trigonal RhLiAgNaH₆ (P3m1, No. 156); LDA; electron effective mass m* 0.52 m_e
triclinic ordered Cs₀.₅Rb₁.₅Cd₂OTe₂ (P1, No. 1); SevenNet-l3i5 (machine-learned potential) (remark: without LO-TO splitting); ω_max(Γ) 514 1/cm